Simulation summary

Formula & Space group & Case & Theory & Remark & E$_{ads}$(N) from RPBE [eV] \\
\hline
PrRu2B2 & Fddd & (111)-oriented surface & RPBE & - & -0.82 \\
Y15Ga3TeS11 & P1 & - & RPBE & −0.32 eV and −0.55 eV on other faces & -0.33 \\
MnNi$_2$(001) surface & I4$_1$/amd, tetragonal & slab: large & RPBE & - & -0.82 \\
B2 ScCu(110) surface & - & - & RPBE & - & -1.79 \\